Simulation summary

copper magnesium aluminum oxide CuMg14AlO16 (#47), (001) slab by r2SCAN meta-GGA (remark: may be polar) → surface energy 1.1 J/m2
lithium gold aluminum antimonide Li2AuAlSb2 (#122), (112) slab by r2SCAN meta-GGA (remark: may be polar) → surface energy 0.4 J/m2
ordered Mg0.75Cd0.25Te (#115), (001) slab, terminated by half a layer of Cd, with Te beneath by r²SCAN+rVV10 → surface energy 0.5 J/m2
CdCu2SiSe4 (#121), (001) slab by r²SCAN+rVV10 (remark: may be polar) → surface energy 1.2 J/m2
Cu (R-3m), (0001) surface, ending in Cu over Cu by r2SCAN meta-GGA → surface energy 1.6 J/m2; vs lab value: Cu (Fm-3m): mean surface energy 1.65 J/m² (solid-vapour)
ordered Mg0.5Cd0.5S (#166), (10-17) slab by r²SCAN+rVV10 → surface energy 0.8 J/m2
GdLa2O3 (P-3m1), (10-10) surface, 6.1 Å film by HSE06 hybrid DFT (remark: doubtful: it includes the strain energy of another functional's geometry) → surface energy 1.0 J/m2
MgPt5Ag2 (I4/mmm), (100) surface, 3.9 Å film by DFT (PBEsol) → surface energy 1.9 J/m2